Within DFT (LDA), Cd2Pb2S5Sn in R3m, no. 160 is found to have a unit-cell volume (hexagonal axes, Z = 3) of 666.4 Å³.